Calculated properties

[r²SCAN] Ga2 Mg1 Sr2 [#127]: cohesive energy = 2.51 eV/atom, density = 3.82 g/cm³
[r2SCAN+rVV10] H1 I6 Np1 [#12]: cohesive energy = 2.60 eV/atom, density = 5.32 g/cm³, formation energy with spin-orbit coupling = -0.619 eV/atom
[r²SCAN] Ca3 Ge1 [#11]: cohesive energy = 2.97 eV/atom, density = 2.40 g/cm³
[AFQMC] Ca1 Cd1 F2 H2 O2 [#6]: cohesive energy = 4.111 eV/atom
[r2SCAN+rVV10] BaSrAl2 [Cmcm]: cohesive energy = 3.15 eV/atom, density = 2.93 g/cm³
[r²SCAN] Am1 O6 Pt1 Ra2 [#225]: cohesive energy = 5.14 eV/atom, density = 10.71 g/cm³
[r²SCAN] Am1 I4 O12 Pd1 [#1]: cohesive energy = 3.21 eV/atom, density = 5.98 g/cm³, formation energy with spin-orbit coupling = -0.677 eV/atom
[r2SCAN+rVV10] Sr3N [P63/mcm]: cohesive energy = 3.18 eV/atom, density = 3.11 g/cm³
[AFQMC] Cl1 H3 O1 [#160]: cohesive energy = 3.181 eV/atom
[r2SCAN+rVV10] Al2 Br8 Li1 [#12]: cohesive energy = 3.07 eV/atom, density = 3.56 g/cm³
[AFQMC] Br1 H3 Si1 [#36]: cohesive energy = 2.913 eV/atom
[r2SCAN+rVV10] Ba2 Na3 Np1 Se6 [#12]: cohesive energy = 4.09 eV/atom, density = 4.98 g/cm³, formation energy with spin-orbit coupling = -1.680 eV/atom